First-principles data

film of Ia-3 Lu2O3(110) on Pm-3m RuAl(110)
functional: r2SCAN+rVV10
remark: an idealized interface; this method failed its lab check
inverse interface capacitance (electronic response only): 0.0 m²/F
clamped-ion EOT penalty: 0.0 Å